Simulation summary

Compound; Symmetry; Theory; Result
Ni2Se; #63; r2SCAN+rVV10; "volume of the unit cell 182.8 Å³; number of formula units Z 4"
Sn5SiGe6; #157; DFT-PBEsol; "volume of the unit cell 325.7 Å³; number of formula units Z 1"
NiAs-type ZrTe; P63/mmc; DFT-PBEsol; volume of the unit cell (Z = 2) 92.62 Å³
HfRhPdZn; I-4m2; DFT-r2SCAN; volume of the unit cell (Z = 2) 123.4 Å³
Hf2ZrO6; #71; SevenNet-l3i5+D3(BJ) (machine-learned potential); "volume of the unit cell (Z = 2) 196.1 Å³; volume per atom 10.90 Å³"
MoSb2; #58; WC; volume of the unit cell (Z = 2) 140.9 Å³
RhPt6Cu; #123; DFT-r2SCAN; "volume of the unit cell 117.7 Å³; number of atoms in the cell 8"
SrAcFeTaO6; #2; r2SCAN+U; "volume of the unit cell 533.2 Å³; number of atoms in the cell 40"
GaB2; #191; PET-OMAD-S (machine-learned potential); "volume of the unit cell (3 atoms) 28.88 Å³; volume per atom 9.628 Å³"
Mg2CdZnO4; #8; DFT (LDA); "volume of the unit cell 199.4 Å³; number of atoms in the cell 16"
NbSn2PtTe7Se; #6; rev-vdW-DF2; "volume of the unit cell (Z = 1) 346.8 Å³; volume per atom 28.90 Å³"
MgZnSe2; R3m; DFT-PBEsol; "volume of the unit cell (hexagonal axes, 12 atoms) 290.8 Å³; volume per atom 24.23 Å³"
ZnIn3AsTe4; #1; DFT-r2SCAN; "volume of the unit cell 297.1 Å³; number of formula units Z 1"
Ca2AgCuP2; #187; DFT-HSE06; "volume of the unit cell 119.3 Å³; number of formula units Z 1; volume per atom 19.89 Å³"
NiTeO; #129; DFT-PBEsol; "volume of the unit cell 104.8 Å³; number of atoms in the cell 6"
NaTaWSi4O14; #7; DFT-r2SCAN; "volume of the unit cell 589.7 Å³; number of formula units Z 2"
V4NiZn; #123; BEEF-vdW; "volume of the unit cell 78.87 Å³; number of atoms in the cell 6; volume per atom 13.15 Å³"
chalcopyrite zinc silicon diarsenide; -; HSE06+D3; "volume of the unit cell 332.8 Å³; number of atoms in the cell 16"
Ce6MgN8; #225; DFT-r2SCAN; "volume of the unit cell 948.6 Å³; number of formula units Z 4"
TlAsTe2; #166; HSE06+D3; "volume of the unit cell (hexagonal axes) 342.4 Å³; number of atoms in the cell 12; volume per atom 28.53 Å³"
InGaAl8As4P6; #6; PET-OMAD-S (machine-learned potential); "volume of the unit cell 436.4 Å³; number of formula units Z 1"
SrMgHg2; #225; DFT-r2SCAN; "volume of the unit cell 415.7 Å³; number of formula units Z 4"
ScAl4P5; #82; DFT (LDA); volume of the unit cell (20 atoms) 421.4 Å³
LaAl2Si2; #164; DFT-r2SCAN; "volume of the unit cell 108.8 Å³; number of atoms in the cell 5; volume per atom 21.75 Å³"